Simulation summary

With r²SCAN+rVV10, we obtain for Na₂MgCl₄ in Pbam a total magnetic moment of 0.00 μB/formula unit.
With rSCAN, we obtain for ScRuNi2O6 in R3 (remark: not the ground state) a total magnetic moment of 2.98 μB/formula unit.